DFT results

harmonic phonons in HSE06 (with PBEsol+U's Born charges) gives Ca2GeVO6 (P21/c) (element: V) a ratio of the lowest phonon gap's upper edge to its lower (1 if there is no gap) by HSE06 of 1.14, a zero-point energy by HSE06 of 67.4 meV per atom, a vibrational entropy at 298 K by HSE06 of 178 J/(mol K), a harmonic heat capacity at 298 K by HSE06 of 191 J/(mol K), a mean frequency of V's vibrations by HSE06 of 319 cm⁻¹ and a mean force constant of V by HSE06 of 365 N/m.
harmonic phonons in HSE06 (as a correction to r²SCAN's) predicts that CuSrTeF (P4/nmm, no. 129) (element: Te) has a ratio of the lowest phonon gap's upper edge to its lower (1 if there is no gap) by HSE06 of 1.1, a zero-point energy by HSE06 of 25.2 meV per atom, a vibrational entropy at 298 K by HSE06 of 159.2 J/(mol K), a harmonic heat capacity at 298 K by HSE06 of 95.6 J/(mol K), a mean frequency of Te's vibrations by HSE06 of 105 cm⁻¹ and a mean force constant of Te by HSE06 of 97 N/m.